First-principles data

monoclinic Ag$_2$SnSb [C2/m, No. 12] was studied in r2SCAN, where its nearest-neighbour spacing d(Ag–Ag) equals 2.86 Å, its minimum silver–antimony bond distance d$_{min}$ equals 2.87 Å and its minimum silver–tin bond distance d$_{min}$ equals 2.94 Å.